DFT results

- Rb2Na3CuAs2 [P63/mmc]: r2SCAN+SOC valence-band spin splitting 0.00 meV, linear-in-k valence-band spin-splitting parameter 0.00 eV Å, CB spin splitting 0.00 meV, conduction band spin splitting parameter α<sub>c</sub> 0.00 eV Å